Computed values

r2SCAN predicts that the HfZr2NiRh2Al3 (011) surface in No. 38 (Al termination above ZrNiAl, Al, Rh and Hf and, on the other side, Rh termination above Zr) has a mean surface energy of 2.07 J/m² and a mean tensile surface stress averaged over directions of 0.7 N/m.
r2SCAN predicts that the Heusler YCu2In (100) surface (2 Cu termination above YIn and, on the other side, YIn termination above 2 Cu) has a mean surface energy of 1.33 J/m² and a mean tensile surface stress averaged over directions of 1.8 N/m.
r2SCAN predicts that the PdSe (001) surface in No. 84 (2 Se termination above 3 Pd and, on the other side, Pd termination above 2 Se) has a mean surface energy of 0.94 J/m² and a mean tensile surface stress averaged over directions of 0.4 N/m.
r2SCAN predicts that the (10-11) surface of ScNi5 in P6/mmm (ending in ScNi2 over Ni and, on the other side, ending in Ni over Ni and Ni) has a mean surface energy of 2.22 J/m² and a mean tensile surface stress averaged over directions of 1.7 N/m.
r2SCAN predicts that the WMo3 (101) surface in No. 71 (Mo termination above W and, on the other side, Mo termination above Mo and W) has a mean surface energy of 3.50 J/m² and a mean tensile surface stress averaged over directions of 3.4 N/m.
r2SCAN predicts that the La5Gd3O12 (001) surface in No. 1 (La3GdO6 termination above LaO2 and La2O and, on the other side, LaO2 termination above O and 2 La) has a mean surface energy of 0.96 J/m², a filled surface states above valence top of 0.27 eV, an empty surface states below conduction bottom of 0.66 eV and a mean tensile surface stress averaged over directions of 0.4 N/m.
r2SCAN+rVV10 gives the La3Pt3Bi4 (211) surface in No. 220 (Bi termination above La and, on the other side, La termination above Bi) a mean surface energy of 1.01 J/m² and a mean tensile surface stress averaged over directions of 1.0 N/m.
r2SCAN predicts that the Sc6CP2Se3 (001) surface in No. 12 (Sc termination above Se and, on the other side, P termination above Sc) has a mean surface energy of 1.60 J/m² and a mean tensile surface stress averaged over directions of 0.6 N/m.
r2SCAN predicts that the (001) surface of CoPd3Cu2 in P4/mmm (ending in Cu over Pd and Cu and, on the other side, ending in Pd over Co) has a mean surface energy of 1.62 J/m² and a mean tensile surface stress averaged over directions of 1.8 N/m.
r2SCAN gives the Y2Al (100) surface in No. 62 (Y termination above Al and, on the other side, Y termination above Y) a mean surface energy of 1.20 J/m² and a mean tensile surface stress averaged over directions of 1.1 N/m.
r2SCAN predicts that the V12CoAl3 (001) surface in No. 47 (a half-occupied layer of V termination above V2Al and, on the other side, a half-occupied layer of V termination above V2Al and V) has a mean surface energy of 2.39 J/m² and a mean tensile surface stress averaged over directions of 1.2 N/m.
r2SCAN+rVV10 gives the BaSrAs2 (10-11) surface in No. 189 (Sr termination above BaAs and, on the other side, BaAs termination above SrAs) a mean surface energy of 0.80 J/m² and a mean tensile surface stress averaged over directions of 0.3 N/m.
r2SCAN predicts that the (110) surface of cubic Laves phase YCo2 in Fd-3m (ending in half a plane of Co over YCo) has a mean surface energy of 1.58 J/m² and a mean tensile surface stress averaged over directions of 1.5 N/m.
r2SCAN gives the Mg17GaAl11 (11-1) surface in No. 8 (2 Mg termination above 2 Al, Mg, 2 Mg, Mg and GaAl2 and, on the other side, 2 Mg termination above 2 Al, Mg, 2 Mg, Mg and 3 Al) a mean surface energy of 0.71 J/m² and a mean tensile surface stress averaged over directions of 1.4 N/m.
r2SCAN gives the Sr2IrPd3Sn4 (001) surface in No. 115 (Sr termination above Sn and, on the other side, Pd termination above 2 Sn) a mean surface energy of 1.03 J/m² and a mean tensile surface stress averaged over directions of -0.8 N/m.
r2SCAN gives the Hf2Co2Ir2GaAl (100) surface in No. 115 (HfCoIrAl termination above HfCoIrGa and, on the other side, HfCoIrGa termination above HfCoIrAl) a mean surface energy of 2.18 J/m² and a mean tensile surface stress averaged over directions of 3.8 N/m.
r2SCAN+rVV10 gives the Hg2CdS3 (010) surface in No. 9 (Hg2S2 termination above HgCdS2 and, on the other side, HgCdS2 termination above HgCdS2) a mean surface energy of 0.42 J/m² and a mean tensile surface stress averaged over directions of 0.2 N/m.
r2SCAN gives the Ni7Ge4 (141) surface in No. 44 (NiGe2 termination above 4 Ni and, on the other side, NiGe termination above NiGe and 4 Ni) a mean surface energy of 1.59 J/m² and a mean tensile surface stress averaged over directions of 2.6 N/m.
r2SCAN gives the YPt3P (111) surface in No. 99 (P termination above YPt2 and, on the other side, Pt termination above YPt2) a mean surface energy of 1.19 J/m² and a mean tensile surface stress averaged over directions of 2.0 N/m.
r2SCAN gives the eta-Ti3NiAl2N (100) surface (Ti termination above 2 Al and, on the other side, 4 Ti termination above Ti) a mean surface energy of 2.55 J/m² and a mean tensile surface stress averaged over directions of 0.9 N/m.
r2SCAN+rVV10 gives the Tb4Bi3 (211) surface in No. 220 (a half-occupied layer of Tb termination above Tb and Bi) a mean surface energy of 1.10 J/m² and a mean tensile surface stress averaged over directions of 0.4 N/m.
r2SCAN predicts that the L21 TbAg2In (111) surface (a half-occupied layer of Ag termination above In and, on the other side, a half-occupied layer of Ag termination above Tb) has a mean surface energy of 1.24 J/m² and a mean tensile surface stress averaged over directions of 1.3 N/m.
r2SCAN gives the Dy2Co7B3 (10-11) surface in No. 191 (Dy termination above CoB and 3 Co and, on the other side, CoB termination above 3 Co) a mean surface energy of 2.46 J/m² and a mean tensile surface stress averaged over directions of 1.4 N/m.
r2SCAN predicts that the Ti6ZnBi (110) surface in No. 200 (2 Ti termination above 2 Ti and 2 Ti and, on the other side, ZnBi termination above 2 Ti) has a mean surface energy of 1.66 J/m² and a mean tensile surface stress averaged over directions of 1.6 N/m.
r2SCAN predicts that the BaNiSn2Ge (101) surface in No. 107 (Ba termination above Sn and Ni and, on the other side, Sn termination above Ge) has a mean surface energy of 0.81 J/m² and a mean tensile surface stress averaged over directions of 1.4 N/m.
r2SCAN gives the alpha-IrSn4 (10-10) surface (2 Sn termination above Sn and, on the other side, Sn termination above Ir) a mean surface energy of 0.90 J/m² and a mean tensile surface stress averaged over directions of 0.6 N/m.
r2SCAN gives the CaAu4Al8Si (100) surface in No. 99 (CaAu2Al4 termination above Au2Al4Si and, on the other side, Au2Al4Si termination above CaAu2Al4) a mean surface energy of 1.24 J/m² and a mean tensile surface stress averaged over directions of 1.1 N/m.
r2SCAN predicts that the PrFeGe3 (101) surface in No. 107 (Pr termination above Ge and, on the other side, Ge termination above Ge and Fe) has a mean surface energy of 1.14 J/m² and a mean tensile surface stress averaged over directions of 1.1 N/m.
r2SCAN predicts that the Y5MgZn4 (100) surface in No. 123 (2 Zn (out of MgZn4) termination above 5 Y and, on the other side, MgZn2 (out of MgZn4) termination above 5 Y) has a mean surface energy of 1.34 J/m² and a mean tensile surface stress averaged over directions of 0.8 N/m.
r2SCAN predicts that the (110) surface of Y2Rh3Ge5 in Ibam (ending in RhGe over 2 Ge and, on the other side, ending in Y over Rh) has a mean surface energy of 1.45 J/m² and a mean tensile surface stress averaged over directions of 2.2 N/m.
r2SCAN+U predicts that the BaMgCoF6 (111) surface in No. 15 (F termination above Ba and, on the other side, F termination above Co and F) has a mean surface energy of 0.61 J/m², an empty surface states below conduction bottom of 0.57 eV and a mean tensile surface stress averaged over directions of 0.1 N/m.
r2SCAN predicts that the ErPt2Si2 (001) surface in No. 139 (Er termination above Si and, on the other side, Si termination above 2 Pt) has a mean surface energy of 1.73 J/m² and a mean tensile surface stress averaged over directions of 0.1 N/m.